Crystal & Space group & Method & Remark & Result \\
\hline
kesterite-type Cu2ZnGeS4 & - & HSEsol & - & unit cell volume 291.8 Å³; number of formula units Z 2 \\
FeOsIn6 & Pmn21 & PBEsol & - & cell volume V 340.1 Å³; number of atoms in the cell 16 \\
SrCaHf2O6 & Cmmm & r²SCAN & - & volume of the conventional unit cell 267.0 Å³; number of formula units Z 2; volume per atom 13.35 Å³ \\
ZrPdNiSn & F-43m & SevenNet-0 (machine-learned potential) & - & cell volume 275.6 Å³; number of formula units Z 4; volume per atom 17.23 Å³ \\
Mn6AlGe & P4/mmm & PBE & not the ground state & conventional cell volume (8 atoms) 97.02 Å³ \\
CuPt & P4/mmm & PBE & - & cell volume V (Z = 1) 27.87 Å³; volume per atom 13.93 Å³ \\
Cu3Co2Pt4 & C2/m & r²SCAN & - & cell volume (18 atoms) 240.9 Å³ \\
Ag2CuTaTe4 & P-42m & HSEsol & - & unit cell volume (Z = 1) 239.5 Å³; volume per atom 29.94 Å³ \\
NbCu2 & I4/mmm & SG4 & - & unit-cell volume (6 atoms) 80.84 Å³; volume per atom 13.47 Å³ \\
TlGaTe2 & I4/mcm & r²SCAN & - & unit cell volume (16 atoms) 504.3 Å³ \\
Ba2PtNiS6 & Fm-3m & PBEsol & - & volume of the unit cell 819.3 Å³; number of atoms in the cell 40 \\
Sr23CaHf4O32 & Cmmm & r²SCAN & - & unit cell volume (120 atoms) 2066 Å³; volume per atom 17.22 Å³ \\
FeCo4Pt6Zn & Pmm2 & PBEsol & - & volume of the conventional unit cell (Z = 1) 158.6 Å³ \\
CsTaOI3Br & P1 & vdW-DF3-opt1 & - & cell volume V 225.7 Å³; number of atoms in the cell 7 \\
Y2CdSe4 & P3m1 & revTPSS & - & unit cell volume 236.8 Å³; number of formula units Z 1 \\
MgZn5Y4Mn2 & I4mm & PBEsol & - & cell volume (24 atoms) 466.9 Å³ \\